DFT results

crystal & space group & case & theory & remark & result \\
\hline
Co3 Fe1 Mn1 Pd3 & C2/m & - & PBEsol+DMFT & - & theoretical energy gap 0.00 eV \\
TiCuGe & Pnma & - & DFT-r2SCAN & - & one-dimensional r.m.s. amplitude of vibration of titanium atoms at 298 K 0.074 angstrom; one-dimensional r.m.s. amplitude of vibration of copper atoms at 298 K 0.085 angstrom; one-dimensional r.m.s. amplitude of vibration of germanium atoms at 298 K 0.074 angstrom \\
La2 Pd1 Pt1 & Amm2 & - & DFT-r2SCAN & - & La 5d electron count per atom (filled states) 2.1; barycentre of the filled part of the La 5d band referenced to the Fermi energy -2.44 eV; La 4f electron count per atom (filled states) 0.2; barycentre of the filled part of the La 4f band referenced to the Fermi energy -2.44 eV; Pd 4d electron count per atom (filled states) 9.2; barycentre of the filled part of the Pd 4d band referenced to the Fermi energy -3.39 eV \\
SrMg2WN4 & Pmn21 & - & DFT-r2SCAN & signs depend on the cell's orientation & piezoelectric tensor component e$_{15}$ 0.11 C/m2; piezoelectric tensor component e$_{24}$ 0.55 C/m2; piezoelectric tensor component e$_{31}$ 0.39 C/m2; piezoelectric tensor component e$_{32}$ 0.23 C/m2; piezoelectric tensor component e$_{33}$ -0.78 C/m2 \\
Cr2 Na2 Pu1 S6 & C2/m & - & DFT-r2SCAN & - & effective DOS N$_{v}$ (T = 300 K) 4.2e+20 cm⁻³; VB1–VB2 splitting in the spin channel of the VBM 0.09 eV; energy separation between the spin-up and spin-down valence-band maxima 0.52 eV \\
RbEuPO4 & Pnma & - & DFT-r2SCAN & - & stiffness matrix element C$_{44}$ 12.6 GPa; stiffness matrix element C$_{55}$ 21.4 GPa; stiffness matrix element C$_{66}$ 31.6 GPa \\
Ge1 Mn1 O1 & Imm2 & - & DFT-r2SCAN & - & ħω_p 4.37 eV; Fermi velocity v$_{F}$ (rms) 6.97 ×10⁵ m/s; ρ$_{0λ}$ product 19.9 ×10⁻¹⁶ Ω m²; plasma frequency along the direction where it is lowest 1.15 eV; max. plasma freq. 5.87 eV; ρλ product along the best axis 11.5 ×10⁻¹⁶ Ω m² \\
Ca1 Fe2 P1 Si1 & - & (100) slab, thickness ≈ 8 Å, Y substituted for the outermost Ca & DFT-r2SCAN & doubtful: this method may have relaxed the cell to another structure than the given one & work function Φ 4.08 eV \\
RhNi3Se8 & P-3m1 & sheet, 2 layers & HSE06+D3(BJ) & - & work function Φ 5.53 eV \\
Mg/3C-SiC (001) & - & - & DFT-r2SCAN & - & interfacial energy 1.71 J/m^2 \\
Cr1 Fe2 Pd2 & I4/mmm & - & HISS & doubtful: the cell isn't fully relaxed & theoretical energy gap 0.00 eV \\
NZP-type calcium zirconium phosphate & - & mobile electrons & r2SCAN + SOC & The electrons are so heavy that they may hop rather than move in bands, which the calculation assumes & absolute Seebeck coefficient S(T = 900 K) at doping level N = 1e+18 cm⁻³ -783 μV/K; absolute Seebeck coefficient S(T = 900 K) at doping level N = 1e+19 cm⁻³ -584 μV/K; absolute Seebeck coefficient S(T = 900 K) at doping level N = 1e+20 cm⁻³ -385 μV/K; absolute Seebeck coefficient S(T = 900 K) at doping level N = 1e+21 cm⁻³ -183 μV/K \\
P2 Sr1 Zn2 & P$\bar{3}$m1 & - & HSE06 + SOC & - & intrinsic a-axis conductivity normalised by the relaxation time τ at 900 K 0.0018 ×10¹⁸ per Ω m s; relaxation-time-normalized electrical conductivity of the undoped crystal parallel to the c axis at 900 K 0.00058 ×10¹⁸ per Ω m s \\
C4H8Br4O2Sn & Pbcn & - & r2SCAN+rVV10 & - & energy above the convex hull 145 meV per atom; atomization energy per atom 3.87 eV per atom; theoretical density 3.24 g/cm³; SOC-corrected formation energy -0.467 eV per atom \\
Cl1 Cu2 Hg1 I3 & Cm & - & r2SCAN+rVV10 & - & Cu 3d electron count per atom (filled states) 9.8; Cu 3d-band center vs. VBM (occupied states) -1.27 eV; Hg 5d electron count per atom (filled states) 10; Hg 5d-band center vs. VBM (occupied states) -7.28 eV; I 5p electron count per atom (filled states) 5.4; I 5p-band center vs. VBM (occupied states) -3.21 eV \\
Br8 Cs1 Tl2 W1 & P2/m & - & r2SCAN+U+rVV10 & - & Br 4p electron count per atom (filled states) 5.3; barycentre of the filled part of the Br 4p band referenced to the Fermi energy -2.30 eV \\